Calculated properties

cubic Os2Mo2V3Ta (space group #224) / PBEsol / unit cell volume 228.5 Å³ / number of atoms in the cell 16 / volume per atom 14.28 Å³
ZnMoO4 (space group P-1) / PBE / unit cell volume 548.6 Å³ / number of formula units Z 6
rhombohedral LuFrSe2 (space group #166) / PBEsol / unit cell volume (hexagonal axes, 12 atoms) 369.2 Å³
tetragonal AuY2LiO2Te2 (space group #115) / PBEsol / unit cell volume 153.2 Å³ / number of atoms in the cell 8